Simulation summary

Ba2Y2Bi3 (R-3m) was studied in r2SCAN+rVV10, where its unit-cell volume (hexagonal axes) equals 853.9 Å³ and its number of formula units Z equals 3.

chalcopyrite silver thiogallate (I-42d) was studied in SevenNet-l3i5 (machine-learned potential), where its unit-cell volume (Z = 4) equals 355.1 Å³ and its volume per atom equals 22.19 Å³.

Hg2MnPN4 (Fmm2) was studied in PBEsol, where its unit-cell volume (Z = 4) equals 404.4 Å³.

Lu5In3 (P63/mcm) was studied in PET-OMat (a learned potential that was trained on PBE), at its own relaxed structure and not DFT's, where its unit-cell volume equals 435.0 Å³ and its number of atoms in the cell equals 16.

Within r2SCAN, Ta2CSi (Pmm2) is found to have a unit-cell volume (4 atoms) of 57.72 Å³.

Within SevenNet-l3i5 (machine-learned potential), Mo2Rh (Fd-3m) is found to have a unit-cell volume of 387.6 Å³, a number of formula units Z of 8 and a volume per atom of 16.15 Å³.

Within AM05, titanium aluminum carbide 312 (Ti3AlC2) (P63/mmc) is found to have a unit-cell volume of 148.8 Å³ and a number of atoms in the cell of 12.

ordered BeHgSe0.5S1.5 (Pm) was studied in PBEsol, where its unit-cell volume equals 157.6 Å³ and its number of atoms in the cell equals 8.

HfMoN2 (P-3m1) was studied in PBE, where its unit-cell volume equals 44.01 Å³, its number of atoms in the cell equals 4 and its volume per atom equals 11.00 Å³.

CsAu2RhCl6 (R-3) was studied in PBEsol, where its unit-cell volume (hexagonal axes) equals 876.3 Å³ and its number of atoms in the cell equals 30.

Within PET-OMAD-S (machine-learned potential), MgCdIn4S8 (F-43m) is found to have a unit-cell volume of 1262 Å³, a number of formula units Z of 4 and a volume per atom of 22.54 Å³.

HfMoCN (P3m1) was studied in LDA, where its unit-cell volume equals 43.04 Å³, its number of atoms in the cell equals 4 and its volume per atom equals 10.76 Å³.